Task: estimate the DFT (r2SCAN) result for ordered K0.5Li0.5NH2SO3 (space group No. 4) (remark: signs depend on the cell's orientation).
Answer: Pockels coefficient (r22) -0.99 pm/V, Pockels coefficient (r12) 0.61 pm/V, Pockels coefficient (r52) 0.47 pm/V, Pockels coefficient (r43) -0.40 pm/V, Pockels coefficient (r63) 0.37 pm/V and Pockels coefficient (r61) 0.36 pm/V

Q: What does r²SCAN and r²SCAN+rVV10 give for CuAl5Te8 (space group No. 5) (remark: signs depend on the cell's orientation)?
A: The Pockels coefficient (r63) is 0.01 pm/V and the Pockels coefficient (r41) is 0.01 pm/V.

Task: estimate the r²SCAN and r²SCAN+rVV10 result for AsSe2 (space group No. 5) (remark: signs depend on the cell's orientation).
Answer: Pockels coefficient (r22) 20.4 pm/V, Pockels coefficient (r12) 1.59 pm/V, Pockels coefficient (r32) 1.29 pm/V, Pockels coefficient (r43) 0.87 pm/V, Pockels coefficient (r52) 0.65 pm/V and Pockels coefficient (r41) 0.44 pm/V

Q: What does r²SCAN and r²SCAN+rVV10 give for ordered WSe0.5S1.5 (space group No. 6) (remark: signs depend on the cell's orientation)?
A: The Pockels coefficient (r33) is -0.83 pm/V, the Pockels coefficient (r21) is 0.54 pm/V, the Pockels coefficient (r62) is 0.54 pm/V, the Pockels coefficient (r11) is -0.50 pm/V, the Pockels coefficient (r42) is 0.06 pm/V and the Pockels coefficient (r51) is 0.05 pm/V.

Q: What does DFT (r2SCAN) give for CaMg3Si4O12 (space group No. 5) (remark: signs depend on the cell's orientation)?
A: The Pockels coefficient (r22) is 0.64 pm/V, the Pockels coefficient (r12) is 0.51 pm/V, the Pockels coefficient (r61) is 0.33 pm/V, the Pockels coefficient (r32) is -0.27 pm/V, the Pockels coefficient (r43) is -0.23 pm/V and the Pockels coefficient (r63) is -0.22 pm/V.

Task: estimate the DFT (r2SCAN) result for CaAgScF6 (space group No. 102) (remark: signs depend on the cell's orientation).
Answer: Pockels coefficient (r33) 0.46 pm/V, Pockels coefficient (r51) -0.13 pm/V and Pockels coefficient (r13) -0.02 pm/V

Q: What does DFT (r2SCAN) give for ZnTiSb2O6 (space group No. 1) (remark: signs depend on the cell's orientation)?
A: The Pockels coefficient (r11) is 12.3 pm/V, the Pockels coefficient (r51) is 11.9 pm/V, the Pockels coefficient (r21) is -11.1 pm/V, the Pockels coefficient (r22) is -7.84 pm/V, the Pockels coefficient (r61) is -5.47 pm/V and the Pockels coefficient (r13) is 4.32 pm/V.

Task: estimate the DFT (r2SCAN) result for Ca2SnGeN4 (space group Pmn21) (remark: signs depend on the cell's orientation).
Answer: Pockels coefficient (r51) 0.78 pm/V, Pockels coefficient (r33) -0.69 pm/V, Pockels coefficient (r23) -0.63 pm/V, Pockels coefficient (r42) -0.25 pm/V and Pockels coefficient (r13) 0.24 pm/V